Ti4BN2 (Cmcm, No. 63), dilute Ag impurity; r2SCAN meta-GGA (remark: it replaces B; with a chemical potential of -1.49 eV for the replaced atom); enthalpy of solution from the pure element 1.94 eV
theta-TaN, dilute Sb impurity; r2SCAN meta-GGA (remark: it replaces Ta; with a chemical potential of -1.59 eV for the replaced atom); enthalpy of solution from the pure element 4.52 eV
V3CP (Cmcm, No. 63), dilute Nb impurity; r2SCAN meta-GGA (remark: it replaces V; with a chemical potential of -0.32 eV for the replaced atom); enthalpy of solution from the pure element -0.08 eV
C15 TaCo2 (Fd-3m), dilute Si solute; r2SCAN meta-GGA (remark: it replaces Co; with a chemical potential of 0.0 eV for the replaced atom); enthalpy of solution from the pure element -1.49 eV
tetragonal WSi2 (I4/mmm), dilute Al solute; r2SCAN meta-GGA (remark: it replaces Si; with a chemical potential of -0.46 eV for the replaced atom); enthalpy of solution from the pure element -0.50 eV